Calculated properties

We ran DFT-r2SCAN on TiTe [P6_3/mmc, No. 194] and found that its formation energy relative to the convex hull is 57 meV per atom, its E_coh per atom is 4.24 eV atom⁻¹, its N(EF) is 0.48 per eV per atom, its γ_bare is 2.26 mJ/(mol K²), its D_calc is 6.29 g/cc and its formation energy per atom including spin-orbit coupling is -0.755 eV atom⁻¹. When RhCo8 [I4/mmm, No. 139] is calculated with PBEsol+DMFT, the Sommerfeld parameter γ is 98.10 mJ/(mol K²). When Mg16PdAl12 [R3m, No. 160] is calculated with DFT-r2SCAN, the formation energy relative to the convex hull is 37 meV per atom, the E_coh per atom is 2.63 eV atom⁻¹, the N(EF) is 0.34 per eV per atom, the γ_bare is 23.2 mJ/(mol K²) and the D_calc is 2.43 g/cc. We ran DFT-r2SCAN on AuSn4 with 5 of 16 Sn atoms replaced by Bi (remark: it fails the test of stability) and found that its relative formation volume ΔVf/V_elements is -1.48 %, its formation energy is -0.0377 eV/atom and its decomposition energy (compound minus competing phases) is 0.0651 eV/atom.